First-principles data

La2SH4 (R-3m)
functional: DFT (r2SCAN)
volume: 15 Å³/atom

SnTh2O5 (P4/nmm)
functional: DFT (r2SCAN)
volume: 16 Å³/atom